Simulation summary

| Formula | Symmetry | Theory | Remark | Result |
|---|---|---|---|---|
| SrCrO(AsO4) | C2/c | r²SCAN+U | - | unit cell volume (32 atoms) 404.2 Å³ |
| Fe2 La1 Si2 | I4/mmm | DFT (PBEsol) | - | volume of the conventional unit cell 157.2 Å³; number of atoms in the cell 10 |
| Bi2 O4 S1 Th1 | P2/m | DFT (r2SCAN) | - | unit cell volume 137.4 Å³; number of formula units Z 1 |
| Mn2Mo3O8 | P63mc | PBE+U | it relaxed far from the starting structure | cell volume (Z = 2) 336.2 Å³; volume per atom 12.93 Å³ |
| Ga3 Zn3 Zr2 | Pmmm | DFT (r2SCAN) | - | volume of the conventional unit cell 131.4 Å³; number of formula units Z 1; volume per atom 16.43 Å³ |
| Ag3 F7 Hf1 | Cm | LC-ωPBE | - | cell volume (22 atoms) 347.7 Å³ |
| Te2 Zr1 | R-3m | SCAN+rVV10 | - | unit cell volume (hexagonal axes) 567.3 Å³; number of atoms in the cell 18 |
| Ca1 Cu2 Ga2 Sc1 | P-3m1 | MACE-MPA-0 (machine-learned potential) | - | unit cell volume (6 atoms) 114.2 Å³; volume per atom 19.03 Å³ |
| C1 Si1 | Cmmm | DFT (LDA) | - | cell volume 113.5 Å³; number of atoms in the cell 8; volume per atom 14.19 Å³ |
| Ge3 In1 | I4/mmm | DFT (PBEsol) | - | cell volume V (Z = 2) 160.4 Å³ |
| Cr1 Te4 V1 | P2/m | r²SCAN+rVV10 | - | volume of the conventional unit cell 153.2 Å³; number of formula units Z 1 |
| Co1 Li2 Mn1 O4 | P2/c | r²SCAN+U | - | cell volume 140.2 Å³; number of atoms in the cell 16; volume per atom 8.760 Å³ |
| Ag2 S1 Sn1 Te3 Zn1 | Cm | DFT (r2SCAN) | - | volume of the conventional unit cell 473.0 Å³; number of atoms in the cell 16 |
| O8 Si3 Zr1 | R3m | DFT (PBE) | - | unit cell volume (hexagonal axes) 727.7 Å³; number of formula units Z 3 |
| Co5 Ru1 | Cmmm | DFT (PBEsol) | - | unit-cell volume (12 atoms) 129.2 Å³; volume per atom 10.77 Å³ |
| Ag1 Al1 Cu1 | P3m1 | DFT (PBEsol) | - | unit cell volume 43.61 Å³; number of atoms in the cell 3 |
| Cu1 Mn2 O6 Sb1 | R3 | DFT (r2SCAN) | - | cell volume (hexagonal axes) 332.7 Å³; number of atoms in the cell 30 |
| H4 K1 Rb1 Sr1 | I4mm | r²SCAN+rVV10 | - | cell volume V (14 atoms) 322.6 Å³ |
| ZrS2 | P21/m | PET-OMAD-S (machine-learned potential) | - | unit cell volume 117.1 Å³; number of formula units Z 2; volume per atom 19.52 Å³ |
| Ca2TiSnO6 | P4/mmm | DFT (PBEsol) | - | volume of the conventional unit cell 122.1 Å³; number of atoms in the cell 10 |
| Cs1 Na2 P1 | R3m | DFT (PBEsol) | - | conventional cell volume (hexagonal axes, Z = 3) 407.4 Å³ |
| cubic AlP | - | DFT (PBE) | - | unit cell volume 167.2 Å³; number of atoms in the cell 8 |
| Cs2BaF4 | I4/mmm | mBEEF | - | unit cell volume (Z = 2) 389.5 Å³ |
| O8 P2 Sr1 Ti1 | C2/m | HSE12s | - | unit cell volume 309.4 Å³; number of formula units Z 2 |